Simulation summary

| formula | space group | functional | calculated band gap [eV] |
|---|---|---|---|
| Sr₂CuO₂ClBr | I4mm | PBEsol | 0.0 |